DFT results

Task: estimate the r2SCAN meta-GGA result for HfNF (space group R-3m).
Answer: formation energy -2.80 eV/atom

When MgMoO4 (C2/m) is measured, the formation enthalpy is -1400.4 kJ/mol (monoclinic, 298 K).
Task: estimate the vdW-DF2 result for beta-magnesium molybdate.
Answer: formation energy -2.70 eV/atom

Q: What does r2SCAN meta-GGA give for La3OsO7 (space group Cmcm)?
A: The formation energy is -2.99 eV/atom.

Q: What does rev-vdW-DF2 give for Zr6PtBiSb (space group P-6) (remark: doubtful: it includes the strain energy of another functional's geometry)?
A: The formation energy is -0.64 eV/atom.

Q: What does r²SCAN+rVV10 give for C8H9ClO2 (space group Pnma)?
A: The formation energy is -0.23 eV/atom.

Q: What does r²SCAN+U give for CuCoV2O7 (space group P1)?
A: The formation energy is -1.87 eV/atom.

Q: What does HSE06 hybrid DFT give for AuGa2AlSb4 (space group C2/m)?
A: The formation energy is 0.05 eV/atom.

Task: estimate the DFT-LDA result for TaMoCo4 (space group F-43m) (remark: doubtful: it includes the strain energy of another functional's geometry).
Answer: formation energy -0.18 eV/atom

Q: What does r2SCAN meta-GGA give for Rb2NaPbF6 (space group I4/m)?
A: The formation energy is -2.70 eV/atom.

Task: estimate the DFT (PBEsol) result for LiMg2Hf3Ir6 (space group Immm).
Answer: formation energy -0.72 eV/atom

Task: estimate the SevenNet-0 (machine-learned potential) result for MnFe5GeGa (space group Amm2).
Answer: formation energy -0.15 eV/atom

Q: What does r2SCAN meta-GGA give for HfTi4N4 (space group I4/m)?
A: The formation energy is -1.77 eV/atom.

Task: estimate the DFT (PBEsol) result for Cu2Al2SSe3 (space group C2).
Answer: formation energy -0.66 eV/atom

Q: What does r2SCAN meta-GGA give for Mg2Co3Ge (space group R-3m)?
A: The formation energy is -0.12 eV/atom.

Q: What does HSE06 hybrid DFT give for Ag2Pd3Se4 (space group P21/c)?
A: The formation energy is -0.39 eV/atom.

Task: estimate the r²SCAN+rVV10 result for barium tetrachloroaluminate (space group P2/c).
Answer: formation energy -2.19 eV/atom

Q: What does HSEsol give for Li6Sn8SbBr24 (space group C2/c)?
A: The formation energy is -0.99 eV/atom.

Q: What does r2SCAN meta-GGA give for Cs2AgZn2F7 (space group I4/mmm)?
A: The formation energy is -2.48 eV/atom.

Q: What does r²SCAN+rVV10 give for La3Sb2S (space group P-3m1)?
A: The formation energy is -1.80 eV/atom.

Task: estimate the r2SCAN meta-GGA result for SrPuO4 (space group C2/m).
Answer: formation energy -2.95 eV/atom

Q: What does HSE06 hybrid DFT give for BaMgAsCl (space group P4/nmm)?
A: The formation energy is -1.66 eV/atom.

Task: estimate the r2SCAN meta-GGA result for Rb6O(PO4)Cl (space group F-43m).
Answer: formation energy -1.98 eV/atom

Task: estimate the r2SCAN meta-GGA result for La2TiVO6 (space group P21/c).
Answer: formation energy -3.45 eV/atom

Task: estimate the r²SCAN+rVV10 result for Sr2ICl3 (space group Amm2).
Answer: formation energy -2.61 eV/atom

Task: estimate the r2SCAN meta-GGA result for MgCd2RuO6 (space group P21/c).
Answer: formation energy -1.47 eV/atom

Task: estimate the r2SCAN meta-GGA result for Mg2Pt9Bi (space group P4/mmm).
Answer: formation energy -0.45 eV/atom

Task: estimate the r2SCAN meta-GGA result for Sr3NiO5 (space group P4/mmm).
Answer: formation energy -2.36 eV/atom

Task: estimate the HSE06 hybrid DFT result for BaCaCu2Zn2 (space group P-3m1).
Answer: formation energy -0.13 eV/atom

Task: estimate the r2SCAN meta-GGA result for MnTi4N5 (space group I4/m).
Answer: formation energy -1.66 eV/atom

Task: estimate the r²SCAN+rVV10 result for C30H2F20O4Pt (space group P-1).
Answer: formation energy -0.72 eV/atom

Task: estimate the PET-OMat-S (machine-learned potential) result for HfZrSiGe (space group P21/m).
Answer: formation energy -0.80 eV/atom

Q: What does r2SCAN meta-GGA give for MgZrNi (space group Cmcm)?
A: The formation energy is -0.30 eV/atom.